DFT results

Compound  Symmetry  System  Functional  min. optical phonon freq. at Γ (imag. as negative) [cm^-1]
Ca2N2S  C2/c  +1.6% axial strain in the [010] direction  SevenNet-l3i5 (machine-learned potential)  114.9